DFT results

r2SCAN predicts that CeAg2In Heusler compound (remark: other calculations of this phase find no net moment) has a net moment of 1.06 μB/formula unit. r2SCAN gives Ir1 O4 Y1 (#14) a magnetic moment per formula unit of 0.00 μB. PBEsol gives MoCo3Ni4 (I4/mmm) a total spin moment per formula unit of 4.63 μB. r2SCAN+rVV10 predicts that Mo1 O6 Ta1 V2 (#146) (remark: doubtful; other calculations of this phase find no net moment) has a magnetic moment of 3.0 μB per formula unit. PBE gives Am1 B6 (#221) a net magnetisation of 0.00 μB per formula unit. optB86b-vdW gives Nb3MoTe8 (Pm) a total magnetic moment of 0.00 μB/formula unit. r2SCAN+rVV10 gives I3 K1 Pd1 (#65) a magnetic moment of 0.00 μB/formula unit. r2SCAN predicts that Cu2 Mn1 Se4 Si1 (#121) (remark: other calculations of this phase find no net moment) has a magnetic moment per formula unit of 5.00 μB. r2SCAN gives Hf1 O16 Si4 Ti3 (#115) a total magnetic moment of 0.00 μB/formula unit. r2SCAN gives Ag1 In3 Mn3 Pd1 Rh4 (#4) a net magnetisation of 13.62 μB per formula unit. r2SCAN gives Co1 In4 Ni1 Sc2 (#38) a total magnetic moment of 0.00 μB per formula unit. r2SCAN predicts that LiHf2N3 (Immm) has a magnetic moment of 0.00 μB per formula unit. r2SCAN+rVV10 predicts that Bi1 Ca1 K1 (#129) has a total magnetic moment of 0.00 μB per formula unit. r2SCANh gives Ag1 Al27 As18 Cu8 Se18 (#115) a total magnetic moment per formula unit of 0.00 μB. r2SCAN+rVV10 gives Ag1 Ba8 P5 (#1) a magnetic moment of 0.00 μB/formula unit. r2SCAN predicts that Ca5 N5 Pd3 (#123) has a magnetic moment of 0.00 μB/formula unit.